First-principles data

Within r2SCAN, BaNiZn2(010) surface (Cmcm) (spin-unpolarized) is found to have a surface energy per unit area of 0.60 J/m^2.